DFT results

SCAN predicts that ScYGaN3 (P3m1, trigonal) (with the lattice vectors of ScInGaN3) has an effective mass of electrons of 0.36 mₑ.

DFT (PBEsol) predicts that AgAl (P-3m1, trigonal) (remark: without LO-TO splitting) has a top zone-centre optical mode of 332 1/cm.

DFT (r2SCAN) predicts that Li2PrZn4 (I4/mmm) has a cell volume per atom of 17.6 Å^3/atom.

WC predicts that anti-rutile Ti2N (under biaxial strain of -2.4% in the (001) plane) has an electronic density of states near the Fermi level (within about 0.2 eV) of 0.500 states/eV per atom.

the RPA on formation and cohesion (on PBEsol's orbitals) gives KSnAs (P6_3mc, hexagonal) (remark: from white Sn) a RPA-calculated E_form of -0.48 eV atom⁻¹.

EAM (force field) predicts that TaW7 (Im-3m, cubic) (remark: without LO-TO splitting) has a top zone-centre optical mode of 232 1/cm.

DFT (PBEsol) gives B2 RhAl (Pm-3m, cubic) (at p = 1.5 GPa) (remark: without LO-TO splitting) a top zone-centre optical mode of 295 1/cm.

DFT (r2SCAN) predicts that Mg3CdS4 (P-43m) has a density of 2.79 g cm⁻³, an energy above the lowest-energy combination of other phases of 24 meV per atom and a cohesion energy of 3.69 eV atom⁻¹.

the learned potential PET-MAD, at its own relaxed structure and not DFT's predicts that Ag3Ti2F14 (P-1) has a V (MLIP-relaxed) of 17.88 Å^3/atom, an energy of formation from structural optimisation using only a machine-learning force field of -2.495 eV atom⁻¹ and an energy above hull after MLIP-only relaxation of 32 meV per atom.

DFT (r2SCAN) predicts that NaCuTe (P-43m, cubic) has a calculated energy gap of 1.23 eV.

r2SCAN+D3(BJ) gives In5GaTe3Se3 (Cm, monoclinic) a m_h* (harmonic average over directions) of 0.213 mₑ.

DFT (r2SCAN) predicts that La2YAl2 (P4/mbm) has a density of 4.59 g cm⁻³, an energy above the lowest-energy combination of other phases of 61 meV per atom, a cohesion energy of 4.16 eV atom⁻¹ and a DOS at E_F of 1.05 per eV per atom.